Simulation summary

a-C:H (12 at.% H, mass density 3.036 g cm⁻³) by r2SCAN+rVV10 (remark: a learned potential made the glass; the glass is under strong stress) => lattice vibrational entropy at 300 K 0.375 k_B per atom, zero-point energy per atom 194 meV atom⁻¹
a-LaTaOx (La:Ta = 51:49) by r2SCAN+rVV10 (remark: a learned potential made the glass) => lattice vibrational entropy at 300 K 2.77 k_B per atom, zero-point energy per atom 62.5 meV atom⁻¹
a-Ge–Te–Se (44 at.% Ge, 32 at.% Te and 24 at.% Se) by r2SCAN+rVV10 (remark: a learned potential made the glass) => lattice vibrational entropy at 300 K 5.26 k_B per atom, zero-point energy per atom 23.1 meV atom⁻¹
Mo–Cu–Al metallic glass (42 at.% Mo, 36 at.% Cu and 22 at.% Al) by r²SCAN (remark: a learned potential made the glass; the alloy has partly unmixed) => lattice vibrational entropy at 300 K 3.75 k_B per atom, zero-point energy per atom 35.5 meV atom⁻¹
amorphous Co82Ta18 by r²SCAN (remark: a learned potential made the glass; some cells are partly ordered) => lattice vibrational entropy at 300 K 3.80 k_B per atom, zero-point energy per atom 34.2 meV atom⁻¹
a-Ga–As–S (23 at.% Ga, 37 at.% As and 40 at.% S) by r2SCAN+rVV10 (remark: a learned potential made the glass) => lattice vibrational entropy at 300 K 3.97 k_B per atom, zero-point energy per atom 36.4 meV atom⁻¹
W–Nb–B metallic glass (70 at.% W, 12 at.% Nb and 18 at.% B) by r²SCAN (remark: a learned potential made the glass) => lattice vibrational entropy at 300 K 3.79 k_B per atom, zero-point energy per atom 39.8 meV atom⁻¹
Ni–W–B metallic glass (50 at.% Ni, 28 at.% W and 22 at.% B) by r²SCAN (remark: a learned potential made the glass) => lattice vibrational entropy at 300 K 3.28 k_B per atom, zero-point energy per atom 47.0 meV atom⁻¹